First-principles data

Formula  Space group  Functional  Result
SnReS4  Cm  rVV10  unit cell volume 253.5 Å³; number of formula units Z 2
CoPtNi4  C2/m  PBEsol  unit cell volume (12 atoms) 135.0 Å³
NbAu2Zn3  P4/mmm  r2SCAN  unit cell volume 94.39 Å³; number of formula units Z 1
Al2CTe  P-4m2  r2SCAN  unit cell volume 75.08 Å³; number of atoms in the cell 4; volume per atom 18.77 Å³